First-principles data

Ce2CmN3 in Immm
functional: r2SCAN
calculated band gap: 0.00 eV

TaTi3C2N2 in P3m1
functional: PBEsol
density: 7.539 g/cm³
mean nearest-neighbor separation: 2.164 Å
unit-cell edge length a: 3.012 Å
c lattice constant: 10.56 Å
average Ti-site bond length (6 nearest neighbors): 2.173 Å

C27H28AsI2PPd in P1
functional: r2SCAN+rVV10
minimum hydrogen–iodine bond distance d_min: 2.67 Å

Ba2HgSb2 in Cmc21
functional: r2SCAN+rVV10
elastic modulus c44: 12.9 GPa
elastic modulus c55: 22.8 GPa
elastic modulus c66: 29.0 GPa

CsSrIrCl6 in P312
functional: r2SCAN+rVV10
energy spacing of the two uppermost valence bands: 0.00 eV

Fe3Mo in Pm-3n
functional: r2SCAN
remark: doubtful
V/N: 12.7 Å³/atom

SrScS2 in R-3m
functional: r2SCAN
V/N: 21.8 Å³/atom

Hf2ON2 in P1
functional: r2SCAN
G: 109 GPa
elastic modulus (E): 281 GPa
Poisson ratio (ν): 0.29
density: 10.5 g/cm³
bulk modulus under hydrostatic loading: 226 GPa
universal anisotropy index A^U: 0.03

CoPdAs4 in P2/m
functional: r2SCAN
elastic modulus c11: 209 GPa
elastic modulus c12: 123 GPa
elastic modulus c13: 69.4 GPa
elastic modulus c22: 169 GPa
elastic modulus c23: 58.0 GPa
elastic modulus c33: 305 GPa

permingeatite (Cu3SbSe4), (110) surface
functional: r2SCAN
specific surface energy: 0.31 J/m²

Ca5P8 in C2/m, Ge on the P site, 4i site at (0.45, 0, 0.34)
functional: DD-RSH-CAM
(+1/-1) defect level above the top of the valence band: 0.20 eV
(+1/-1) defect level below the bottom of the conduction band: 1.78 eV

K2WO4 in C2/m
functional: r2SCAN
r²SCAN bandgap excluding SOC: 5.24 eV